Q: What does PET-OMat-S (machine-learned potential) give for BaTi2HfO6 (#146)?
A: The cell volume (hexagonal axes, Z = 3) is 384.7 Å³ and the volume per atom is 12.82 Å³.

Q: What does r2SCAN give for CuInSiTe4 (#82)?
A: The cell volume is 430.6 Å³ and the number of formula units Z is 2.

Q: What does PBE give for ZrCrN2 (#187) (remark: doubtful)?
A: The cell volume (Z = 1) is 42.38 Å³.

Q: What does r2SCAN give for Ba2HfOS3 (#71)?
A: The cell volume is 339.5 Å³, the number of atoms in the cell is 14 and the volume per atom is 24.25 Å³.

Q: What does r2SCAN give for Zr6RuZn2 (#190)?
A: The cell volume is 362.0 Å³ and the number of atoms in the cell is 18.

Q: What does vdW-DF2 give for SmPd2Al3 (#191)?
A: The cell volume is 114.7 Å³ and the number of atoms in the cell is 6.

Q: What does rev-vdW-DF2 give for Br (#139)?
A: The cell volume (2 atoms) is 56.67 Å³.

Q: What does MEAM (force field) give for MnCo3Ni (R3m)?
A: The cell volume (hexagonal axes) is 168.7 Å³ and the number of formula units Z is 3.

Task: estimate the r2SCAN result for Sr3SnO4 (#11).
Answer: cell volume 276.8 Å³ and number of atoms in the cell 16

Q: What does PBE give for Ca2AuScO4 (#123)?
A: The cell volume (8 atoms) is 113.2 Å³.

Q: What does r2SCAN give for SmGa2 (#191)?
A: The cell volume is 65.28 Å³, the number of formula units Z is 1 and the volume per atom is 21.76 Å³.

Task: estimate the r2SCAN result for NbRhSb (F-43m).
Answer: cell volume 237.2 Å³ and number of atoms in the cell 12